DFT (PBEsol) run on spinel zinc chromite finished: direction-averaged CLTE (PBEsol, full QHA, T = 300 K) = 4.3 ×10⁻⁶ K⁻¹, PBEsol share of the thermal expansion from γ > 0 modes offset by γ < 0 modes at 300 K = 13 %; vs measured: linear thermal expansion coefficient 7.1 10⁻⁶/K (spinel, listed for 800 °C)